formula	symmetry	expt.	functional	remark	result
Rb₂SiCl₆	Fm3̄m	-	r²SCAN+rVV10	-	ΔEf -1.86 eV per atom
Ca₃MgAl₃Ge₂	P6̄2m	-	r²SCAN	-	Al 3p electron count per atom (filled states) 2.6; DOS-weighted average of E − EF over occupied Al 3p states -2.79 eV; Ge 4s electron count per atom (filled states) 1.5; DOS-weighted average of E − EF over occupied Ge 4s states -8.57 eV; Ge 4p electron count per atom (filled states) 3.6; DOS-weighted average of E − EF over occupied Ge 4p states -2.49 eV
MgBr2	P-3m1	formation enthalpy -123.9 kcal/mol (298 K)	r²SCAN+rVV10	-	ΔEf -1.71 eV per atom
Ni₉GaAl₂	P4/mmm	-	r²SCAN	-	average volume per atom 11.0 Å^3/atom
C₄H₆N₄O	P2₁/c	-	r²SCAN+rVV10	-	electron effective mass me* at 3° from a 10 m_e; electron effective mass at 3° from the normal to the ab plane 13 m_e; b-axis electron effective mass 14 m_e
Bi₂CoO₅	P1	-	r²SCAN+U+rVV10	-	ΔEf -1.25 eV per atom
non-crystalline B₀.₅₅₄N₀.₄₄₆:H (8 at.% H, mass density 2.849 g cm⁻³)	-	-	r²SCAN+rVV10	a learned potential made the glass	optical relative permittivity ε_opt 5.48; static dielectric constant 9.14
SrScIrO₆	P312	-	r²SCAN	-	dNN(Ir–O) 1.90 angstrom; dNN(Sc–O) 2.09 angstrom; dNN(Sr–O) 2.52 angstrom